{"formula": "NbSnPtS6", "sg": "P3m1", "case": "[1-100], [11-20] shear strain component = +1.12%", "xc": "hybrid DFT (HSE06)", "near-Fermi-level density of states (DOS, window half-width ≈ 0.2 eV) [states/eV per atom]": 0.182}